ZrPdAg in P63/mmc, (11-20) surface, 9.4 Å film by r2SCAN => work function Φ 4.04 eV
lanthanum nickel gallium phosphide (La$_{2}$Ni$_{4}$GaP$_{3}$) in P$\bar{4}$m2, (001) facet, La termination above P by r2SCAN => work function Φ 2.50 eV
calcium niobium bismuth oxide (CaNbBi$_{2}$O$_{8}$) in Cmmm, (010) facet, film thickness 3.6 Å by PBEsol => work function Φ 5.57 eV
L12 Pt3Sn in Pm-3m, (100) surface, ending in half a plane of PtSn over 2 Pt by r2SCAN => work function Φ 4.39 eV
samarium nickel oxide (SmNiO$_{3}$) in Pnma, (010) facet, O termination above Ni by r2SCAN => work function Φ 6.57 eV
intermetallic Ta$_{2}$WCu, (110) slab, roughly 9 angstroms thick by r2SCAN => work function Φ 4.82 eV
intermetallic Re$_{2}$Al(103) surface in I4/mmm by r2SCAN => work function Φ 5.12 eV
intermetallic PtCuAl, (110) slab, t ≈ 8 Å, outermost Cu atoms replaced with Ni by r2SCAN => work function Φ 4.68 eV
intermetallic MoAl$_{3}$(312) surface in C2/m, MoAl$_{3}$ termination above MoAl$_{3}$ by r2SCAN => work function Φ 4.41 eV
intermetallic VAl$_{10}$(110) surface in Fd$\bar{3}$m, 3 Al (out of 5 Al) termination above VAl by r2SCAN => work function Φ 4.25 eV
calcium iridium oxide (Ca$_{4}$IrO$_{6}$) in R$\bar{3}$c, (11$\bar{2}$0) facet, Ca$_{2}$O$_{2}$ termination above Ca by r2SCAN => work function Φ 2.97 eV
intermetallic TiTa$_{6}$W$_{5}$(001) surface in Immm, film thickness 13.6 Å by r2SCAN => work function Φ 4.85 eV
intermetallic ScMgAu$_{2}$Zn$_{2}$(0001) surface in P$\bar{3}$m1, half a layer of Mg termination above AuZn by r2SCAN => work function Φ 3.30 eV
tantalum molybdenum carbide (Ta$_{4}$MoC$_{4}$) in I4/m, (100) facet, film thickness 6.9 Å by r2SCAN => work function Φ 3.66 eV
yttrium aluminum carbide (Y$_{5}$Al$_{3}$C$_{4}$) in P4/mbm, (100) facet, Y termination above Al by r2SCAN => work function Φ 2.82 eV
Ti$_{8}$C$_{4}$N(0001) surface in R$\bar{3}$m by r2SCAN => work function Φ 4.64 eV
cubic Laves phase GdFe$_{2}$(100) surface, 2 Fe termination above Gd by r2SCAN => work function Φ 3.50 eV
intermetallic Pd$_{6}$NiAl$_{2}$, (001) slab, film thickness ca. 12 Å, Miller indices {110} referred to the underlying tetragonal lattice by HSE06 => work function Φ 4.82 eV
intermetallic ThMnAl(121) surface in Imma by r2SCAN => work function Φ 3.57 eV
intermetallic V$_{3}$Cr$_{2}$Ga(01$\bar{1}$2) surface in P$\bar{3}$m1, spin polarization neglected by PBEsol => work function Φ 4.79 eV
Co2TaGa in Fm-3m, (110) surface by r2SCAN => work function Φ 4.60 eV
strontium nickel carbide (SrNiC$_{2}$) in Amm2, (102) facet, Ni termination above Sr by r2SCAN => work function Φ 2.81 eV
intermetallic La$_{3}$Ag(110) surface in Pm$\bar{3}$m by r²SCAN+rVV10 => work function Φ 2.72 eV
TiMnSb in P4/nmm, (100) surface, 10.2 Å film by PBEsol (remark: doubtful) => work function Φ 4.04 eV
tantalum tungsten silicide (Ta$_{2}$W$_{3}$Si$_{10}$) in C2/m, (100) facet by r2SCAN => work function Φ 4.39 eV
4H-Ag(20$\bar{2}$3) surface by r2SCAN => work function Φ 4.28 eV; vs measured: Ag (Fm-3m): work function 4.31 eV (zero-temperature intercept of linear fit in T)
tetragonal LaTeSe2O in P4/nmm, (100) facet, 6.2 Å film by BEEF-vdW => work function Φ 4.81 eV
Al8Cu4Er in I4/mmm, (110) slab, half a plane of Al termination above 2 Al and 2 Cu by r2SCAN => work function Φ 4.36 eV
ordered ScTiSb$_{0.5}$As$_{0.5}$(101) surface in I4mm, Sc termination above Ti by r2SCAN => work function Φ 3.61 eV
barium zinc silicide (BaZnSi) in P6$_{3}$/mmc, (10$\bar{1}$1) facet, Ba termination above Zn by r2SCAN => work function Φ 2.03 eV
titanium tin carbide (Ti$_{3}$SnC) in Cmcm, (130) facet by r2SCAN => work function Φ 4.10 eV
intermetallic ScInAl(11$\bar{2}$0) surface in P$\bar{6}$m2, film thickness 7.0 Å by LDA => work function Φ 4.36 eV